Simulation summary

formula	symmetry	case	functional	remark	result
RhPt3	Cmmm	-	r2SCAN	-	magnetisation 0.38 T; spin polarisation at Fermi level -1 %
In2GaAlP4	Cm	-	B1WC	-	computed smallest direct gap 1.936 eV
VWMo2	P4/mmm	-	r2SCAN	-	colour CIELAB (L*) 80; colour CIELAB (a*) 1; colour CIELAB (b*) 1; colour CIELAB (C*) 2
CuCoPd2As2	P-4m2	-	HISS	doubtful: the cell isn't fully relaxed	volume 15.0 Å³/atom
Ca3SnF2	Cmcm	(001) in-plane biaxial strain of +0.8%	r2SCAN	-	lowest optical phonon at the zone centre (negative if imaginary) 53.86 cm⁻¹; mean electronic relative permittivity 9.129; long-wavelength refractive index (mean over directions) 3.021
K2NiVSe4	Fddd	-	r2SCAN+rVV10	-	mean spins with what they induce (Ni) 1 μB
YSn3	Cmcm	-	r2SCAN	-	states at the Fermi level 0.33 per eV per atom
YAgSe2	P212121	Ag vacancy	r2SCAN with HSE06 band edges	-	transition level above valence band (0/-1) 0.03 eV; transition level below conduction band (0/-1) 2.03 eV
Hg4MoO5	P2/c	-	HSE06	-	computed least direct gap 2.25 eV; computed band gap with spin-orbit coupling 1.90 eV
Sc4NiRu3	P4/mmm	-	r2SCAN	-	electrons per atom (filled shells, Sc 3d) 1.8; band centre from the Fermi level (filled shells, Sc 3d) -1.88 eV; electrons per atom (filled shells, Ni 3d) 8.9; band centre from the Fermi level (filled shells, Ni 3d) -1.91 eV; electrons per atom (filled shells, Ru 4d) 7.6; band centre from the Fermi level (filled shells, Ru 4d) -1.76 eV
CsKCaF4	I4mm	-	r2SCAN	-	volume 19.9 Å³/atom
amorphous Ge32Se35Te33	-	-	r2SCAN+rVV10	a learned potential made the glass; this method failed its lab check; its conductivities tend to be low	Allen-Feldman thermal conductivity (600 K) 0.134 W/(m K)